Simulation summary

compound & symmetry & method & result \\
\hline
NpK2RbBr6 & P2_1/c, monoclinic & r²SCAN+U & V_zz(Rb) -1.42 ×10²¹ V/m²; EFG asymmetry parameter η at the Rb site 0.55; abs(C_Q) for Rb 4.58 MHz; highest nuclear quadrupole resonance frequency of rubidium 2.40 MHz; V_zz(K) 1.09 ×10²¹ V/m²; EFG asymmetry parameter η at the K site 0.85 \\
YBaBS4 & P2_1/m, monoclinic & DFT-r2SCAN & V_zz(B) -0.199 ×10²¹ V/m²; EFG asymmetry parameter η at the B site 0.97; abs(C_Q) for B 0.196 MHz; highest nuclear quadrupole resonance frequency of boron 0.112 MHz \\
PtMgBaGe2 & I-4m2, tetragonal & DFT-r2SCAN & V_zz(Ba) 0.61 ×10²¹ V/m²; EFG asymmetry parameter η at the Ba site 0.00; abs(C_Q) for Ba 3.46 MHz; highest nuclear quadrupole resonance frequency of barium 1.73 MHz; V_zz(Mg) -0.12 ×10²¹ V/m²; EFG asymmetry parameter η at the Mg site 0.00 \\
Al3CuCa3Ge2 & P-62m, hexagonal & DFT-r2SCAN & V_zz(Ge) -14.2 ×10²¹ V/m²; EFG asymmetry parameter η at the Ge site 0.00; abs(C_Q) for Ge 67.2 MHz; highest nuclear quadrupole resonance frequency of germanium 11.2 MHz \\
ZnMgSr & P4/nmm, tetragonal & DFT-r2SCAN & V_zz(Sr) 1.97 ×10²¹ V/m²; EFG asymmetry parameter η at the Sr site 0.00; abs(C_Q) for Sr 14.5 MHz; highest nuclear quadrupole resonance frequency of strontium 2.42 MHz; V_zz(Mg) -0.10 ×10²¹ V/m²; EFG asymmetry parameter η at the Mg site 0.00 \\
Ti2Bi2Sr2OF2 & I4/mmm, tetragonal & DFT-r2SCAN & V_zz(Sr) 1.12 ×10²¹ V/m²; EFG asymmetry parameter η at the Sr site 0.07; abs(C_Q) for Sr 8.29 MHz; highest nuclear quadrupole resonance frequency of strontium 1.38 MHz; V_zz(Bi) -15.6 ×10²¹ V/m²; EFG asymmetry parameter η at the Bi site 0.59 \\
C14H12O8Zn2 & I4_1/a, tetragonal & r²SCAN+rVV10 & V_zz(Zn) -4.73 ×10²¹ V/m²; EFG asymmetry parameter η at the Zn site 0.24; abs(C_Q) for Zn 13.9 MHz; highest nuclear quadrupole resonance frequency of zinc 4.14 MHz \\
Cs3Pb2C3O9I & C2/m, monoclinic & DFT-r2SCAN & V_zz(I) 10.2 ×10²¹ V/m²; EFG asymmetry parameter η at the I site 0.04; abs(C_Q) for I 169 MHz; highest nuclear quadrupole resonance frequency of iodine 50.7 MHz \\
SnCs2As2O6 & P-3m1, trigonal & DFT-r2SCAN & V_zz(Cs) -4.98 ×10²¹ V/m²; EFG asymmetry parameter η at the Cs site 0.00; abs(C_Q) for Cs 0.413 MHz; highest nuclear quadrupole resonance frequency of cesium 0.089 MHz; V_zz(Sn) 0.93 ×10²¹ V/m²; EFG asymmetry parameter η at the Sn site 0.00 \\
VCoMg14O16 & P4/mmm, tetragonal & r²SCAN+U & V_zz(Co) 10.7 ×10²¹ V/m²; EFG asymmetry parameter η at the Co site 0.06; abs(C_Q) for Co 109 MHz; highest nuclear quadrupole resonance frequency of cobalt 23.3 MHz; V_zz(V) -0.88 ×10²¹ V/m²; EFG asymmetry parameter η at the V site 0.01 \\
Ca2GeS3 & Immm, orthorhombic & DFT-r2SCAN & V_zz(Ca) -0.45 ×10²¹ V/m²; EFG asymmetry parameter η at the Ca site 0.32; abs(C_Q) for Ca 0.444 MHz; highest nuclear quadrupole resonance frequency of calcium 0.094 MHz; V_zz(Ge) -0.91 ×10²¹ V/m²; EFG asymmetry parameter η at the Ge site 0.60 \\
K2NiCO7P & P2_1/m, monoclinic & r²SCAN+U & V_zz(K) -1.55 ×10²¹ V/m²; EFG asymmetry parameter η at the K site 0.79; abs(C_Q) for K 2.25 MHz; highest nuclear quadrupole resonance frequency of potassium 1.24 MHz; V_zz(Ni) -1.32 ×10²¹ V/m²; EFG asymmetry parameter η at the Ni site 0.62 \\
SrAg2TeSe4 & Imma & r²SCAN+rVV10 & V_zz(Sr) -1.03 ×10²¹ V/m²; EFG asymmetry parameter η at the Sr site 0.69; abs(C_Q) for Sr 7.58 MHz; highest nuclear quadrupole resonance frequency of strontium 1.21 MHz; V_zz(Te) -4.41 ×10²¹ V/m²; EFG asymmetry parameter η at the Te site 0.29 \\
Ga4AgNi5 & P4/mmm, tetragonal & DFT-r2SCAN & V_zz(Ag) -0.45 ×10²¹ V/m²; EFG asymmetry parameter η at the Ag site 0.00 \\
InAg3Ca2Ge4 & P-4m2, tetragonal & DFT-r2SCAN & V_zz(Ca) 1.24 ×10²¹ V/m²; EFG asymmetry parameter η at the Ca site 0.29; abs(C_Q) for Ca 1.22 MHz; highest nuclear quadrupole resonance frequency of calcium 0.260 MHz; V_zz(In) -4.28 ×10²¹ V/m²; EFG asymmetry parameter η at the In site 0.00 \\
ZnNbTi2N & P4/mmm, tetragonal & DFT-r2SCAN & V_zz(N) 1.37 ×10²¹ V/m²; EFG asymmetry parameter η at the N site 0.00; abs(C_Q) for N 0.678 MHz; highest nuclear quadrupole resonance frequency of nitrogen 0.509 MHz \\